Computed values

| Crystal | Symmetry | Case | Theory | Remark | Result |
|---|---|---|---|---|---|
| Cu$_{2}$MgSnSe$_{4}$ | I$\bar{4}$, #82 | tin on the magnesium site | r2SCAN with HSE06 band edges | further charges may be stable | transition level ε(2+/+) measured from the VBM 0.59 eV; transition level ε(2+/+) measured down from the CBM 0.38 eV; transition level ε(+/0) measured from the VBM 0.86 eV; transition level ε(+/0) measured down from the CBM 0.11 eV |
| ordered Hf$_{0.5}$Zr$_{0.5}$O$_{2}$ | Pc, #7 | tantalum on the hafnium site neighboring silicon on the hafnium site, ordered alloy phase | r2SCAN | some electrons of Si_Hf–Ta_Hf(-2) may be the host's own | transition level ε(−/2−) measured from the VBM 4.36 eV |
| KCa$_{4}$(BO$_{3}$)$_{3}$ | Ama2, #40 | vacant oxygen site, crystallographic site 4b, atomic coordinates (0.25, 0.03, 0.59) | HSE06 | - | transition level ε(2+/0) measured from the VBM 3.86 eV; transition level ε(2+/0) measured down from the CBM 2.63 eV; transition level ε(0/−) measured from the VBM 5.96 eV; transition level ε(0/−) measured down from the CBM 0.52 eV; transition level ε(−/2−) measured from the VBM 6.14 eV; transition level ε(−/2−) measured down from the CBM 0.34 eV |
| Be$_{2}$GeSiP$_{4}$ | I$\bar{4}$, #82 | arsenic on the silicon site | r2SCAN with HSE06 band edges | - | transition level ε(+/0) measured from the VBM 1.41 eV; transition level ε(+/0) measured down from the CBM 0.17 eV |
| Mg$_{2}$HfO$_{4}$ | C2/m, #12 | lithium on the magnesium site | DD-RSH-CAM | further charges may be stable | transition level ε(0/−) measured from the VBM 2.31 eV; transition level ε(0/−) measured down from the CBM 5.12 eV |
| antiperovskite Mg$_{3}$BiN | - | oxygen on the nitrogen site | HSE06 | - | transition level ε(+/0) measured from the VBM 1.26 eV; transition level ε(+/0) measured down from the CBM 0.00 eV |
| B-Ta$_{2}$O$_{5}$ | C2/c, #15 | boron on the tantalum site | DD-RSH-CAM | - | transition level ε(4+/3+) measured from the VBM 1.08 eV; transition level ε(4+/3+) measured down from the CBM 4.62 eV |
| rhombohedral LaOF | - | hydrogen in an interstitial position | r2SCAN with HSE06 band edges | - | transition level ε(+/−) measured from the VBM 3.32 eV; transition level ε(+/−) measured down from the CBM 2.53 eV |
| Ti$_{2}$O(PO$_{4}$)$_{2}$ | P$\bar{1}$, #2 | nitrogen on the oxygen site, crystallographic site 2i, (x, y, z) = (0.1, 0.24, 0.21) | HSE06 | - | transition level ε(+/0) measured from the VBM 1.24 eV; transition level ε(+/0) measured down from the CBM 3.56 eV; transition level ε(0/−) measured from the VBM 2.11 eV; transition level ε(0/−) measured down from the CBM 2.69 eV |
| BiSb3Se6 | P21/m | Pb on Bi's site | r2SCAN+rVV10 with HSE06 band edges | - | transition level ε(0/−) measured from the VBM 0.00 eV; transition level ε(0/−) measured down from the CBM 0.83 eV |
| ordered Mg$_{0.125}$Zn$_{0.875}$Se | F$\bar{4}$3m, #216 | hydrogen in an interstitial position | r2SCAN with HSE06 band edges | - | transition level ε(+/−) measured from the VBM 1.61 eV; transition level ε(+/−) measured down from the CBM 0.88 eV |
| rhombohedral LaAlO$_{3}$ | - | nitrogen on the oxygen site | HSE06 | further charges may be stable | transition level ε(3+/2+) measured from the VBM 1.26 eV; transition level ε(3+/2+) measured down from the CBM 4.17 eV; transition level ε(2+/0) measured from the VBM 1.35 eV; transition level ε(2+/0) measured down from the CBM 4.07 eV; transition level ε(0/−) measured from the VBM 1.95 eV; transition level ε(0/−) measured down from the CBM 3.47 eV |
| ordered Ga$_{0.25}$Al$_{1.75}$O$_{3}$ | R$\bar{3}$, #148 | fluorine on the oxygen site, 18f site at (0.0, 0.16, 0.25) | HSE06 | further charges may be stable | transition level ε(+/−) measured from the VBM 6.68 eV; transition level ε(+/−) measured down from the CBM 0.77 eV |
| Mg$_{3}$WN$_{4}$ | Pmn2$_{1}$, #31 | carbon on the nitrogen site, crystallographic site 4b, atomic coordinates (0.23, 0.68, 0.6) | HSE06 | - | transition level ε(+/0) measured from the VBM 0.90 eV; transition level ε(+/0) measured down from the CBM 3.93 eV; transition level ε(0/−) measured from the VBM 1.68 eV; transition level ε(0/−) measured down from the CBM 3.14 eV |
| BaLa$_{2}$PdO$_{5}$ | P4/mbm, #127 | magnesium on the lanthanum site | HSE06 | further charges may be stable | transition level ε(0/−) measured from the VBM 0.44 eV; transition level ε(0/−) measured down from the CBM 3.83 eV |
| hexagonal RbMgF$_{3}$ | P6$_{3}$/mmc, #194 | holmium on the magnesium site, Wyckoff site 2a, x = 0, y = 0, z = 0 | DD-RSH-CAM | 4f levels left out | transition level ε(+/0) measured from the VBM 11.39 eV; transition level ε(+/0) measured down from the CBM 2.21 eV; transition level ε(0/−) measured from the VBM 13.22 eV; transition level ε(0/−) measured down from the CBM 0.38 eV |
| Au$_{3}$ScO$_{6}$ | P$\bar{1}$, #2 | magnesium on the scandium site | r2SCAN with HSE06 band edges | further charges may be stable | transition level ε(0/−) measured from the VBM 0.36 eV; transition level ε(0/−) measured down from the CBM 2.17 eV |
| UO$_{2}$Cl$_{2}$ | Pnma, #62 | chlorine self-interstitial | DD-RSH-CAM | further charges may be stable | transition level ε(3+/+) measured from the VBM 0.95 eV; transition level ε(3+/+) measured down from the CBM 4.44 eV; transition level ε(+/0) measured from the VBM 2.76 eV; transition level ε(+/0) measured down from the CBM 2.63 eV; transition level ε(0/−) measured from the VBM 3.04 eV; transition level ε(0/−) measured down from the CBM 2.34 eV |
| 4H-SiC | - | vacant silicon site neighboring fluorine on the carbon site | HSE06 | - | transition level ε(−/2−) measured from the VBM 2.71 eV; transition level ε(−/2−) measured down from the CBM 0.43 eV; transition level ε(2−/3−) measured from the VBM 2.84 eV; transition level ε(2−/3−) measured down from the CBM 0.30 eV |
| monoclinic ZrO$_{2}$ | - | yttrium on the zirconium site neighboring silicon on the zirconium site | HSE06 | the host may rearrange around Si_Zr–Y_Zr(+1) | transition level ε(+/0) measured from the VBM 0.55 eV; transition level ε(+/0) measured down from the CBM 4.66 eV |
| Na2Ba2UO2S4 | P-1 | Ba vacancy | HSE06 | - | transition level ε(4+/2+) measured from the VBM 0.11 eV; transition level ε(4+/2+) measured down from the CBM 2.45 eV; transition level ε(0/2−) measured from the VBM 1.29 eV; transition level ε(0/2−) measured down from the CBM 1.27 eV |
| Mg6TiO8 | Fm-3m | Li on Mg's site | HSE06 | further charges may be stable | transition level ε(0/−) measured from the VBM 0.64 eV; transition level ε(0/−) measured down from the CBM 4.83 eV |
| diamond cubic Si | Fd-3m | C on Si's site next to interstitial Cl | r2SCAN | the host may rearrange around C_Si–Cl_i(0) | transition level ε(+/0) measured from the VBM 0.61 eV; transition level ε(0/−) measured from the VBM 0.83 eV |
| chalcopyrite AgGaSe$_{2}$ | - | selenium self-interstitial | DD-RSH-CAM | - | transition level ε(+/0) measured from the VBM 0.47 eV; transition level ε(+/0) measured down from the CBM 1.39 eV |